DFT results

tetragonal YMnSi [P4/nmm, tetragonal]
functional: DFT-r2SCAN
total spin moment per formula unit: 0.00 μB